[r²SCAN] phenacite-type Ge3N4: static k value = 9; vs experiment: Ge3N4 (phase not stated): static permittivity = 6.5 (film)
[r2SCAN+rVV10] melt-quenched amorphous Al0.6Hf0.4O1.7 (remark: a learned potential made the glass): electronic dielectric constant = 3.52, static permittivity εs = 12.8
[r²SCAN] Ni5PtSe8 (No. 216): magnetic moment on the platinum atom = -0.09 Bohr magnetons
[r2SCAN with HSE06 band edges] SrCuSbOSe2 (No. 11), H_i center, optimal growth conditions for forming the defect (remark: further charges may be stable): defect formation energy at mid-gap = 1.49 eV
[r²SCAN] Zr(PO4)F (No. 15): static k value = 10
[r²SCAN] Sr3Bi2V3O14 (P-1): modulus of rigidity = 27.1 GPa, tensile modulus = 71.0 GPa, Poisson's coefficient ν = 0.31, density = 5.47 g/cc, incompressibility K = 57.9 GPa, universal anisotropy = 2.2
[r2SCAN+rVV10] BaSn2Sb2 (No. 166): modulus of rigidity = 26.9 GPa, tensile modulus = 65.5 GPa, Poisson's coefficient ν = 0.22, density = 6.05 g/cc, incompressibility K = 38.2 GPa, universal anisotropy = 1.6
[r²SCAN] Hf2CoNi (No. 225): interband contribution to ε2 at 0.5 eV = 66, interband contribution to ε2 at 0.75 eV = 46, interband contribution to ε2 at 1 eV = 25, interband contribution to ε2 at 1.25 eV = 19, interband contribution to ε2 at 1.5 eV = 14, interband contribution to ε2 at 2 eV = 15
[r²SCAN] Ba2ThO4 (No. 55): convex hull distance ΔE_hull = 0.0 meV/atom, E_coh = 6.45 eV atom⁻¹, density = 7.01 g/cc, formation energy with SOC = -3.400 eV atom⁻¹
[r2SCAN with HSE06 band edges] CsTa3O6(SeO3)2 (No. 164), H_i center (remark: further charges may be stable): (+/−) CTL above the VBM = 3.99 eV, (+/−) CTL below the CBM = 0.15 eV
[r2SCAN+rVV10 with HSE06 band edges] BaGa2Se4 (No. 66), V_Ga center, optimal growth conditions for forming the defect: formation energy at the VBM for charge state -3 = 7.42 eV
[PBEsol] Ag13In2 (100) (No. 2), 9.9-Å-thick slab: WF = 4.4 eV